Simulation summary

VPd3 (Pm-3m), +0.8% biaxial strain in the (111) plane by r2SCAN+rVV10 (remark: not the ground state; doubtful) -> net magnetic moment μ 0.3 μB per atom